Calculated properties

Task: estimate the r2SCAN meta-GGA result for a random substitutional alloy of FeRhMnAl (space group #107).
Answer: mean sizes of spin moments in atomic spheres (Fe) 2.55 μB, mean sizes of spin moments in atomic spheres (Rh) 0.06 μB and mean sizes of spin moments in atomic spheres (Mn) 3.57 μB

Q: What does r2SCAN meta-GGA give for a random alloy of CoNiMnGa (space group Fm-3m)?
A: The mean sizes of spin moments in atomic spheres (Co) is 1.27 μB, the mean sizes of spin moments in atomic spheres (Ni) is 0.60 μB, the mean sizes of spin moments in atomic spheres (Mn) is 3.37 μB and the mean sizes of spin moments in atomic spheres (Ga) is 0.06 μB.

Q: What does r2SCAN meta-GGA give for a random substitutional alloy of Ti₁.₅Zr₁.₅Si (space group #86)?
A: The mean sizes of spin moments in atomic spheres (Ti) is 0.41 μB and the mean sizes of spin moments in atomic spheres (Zr) is 0.08 μB.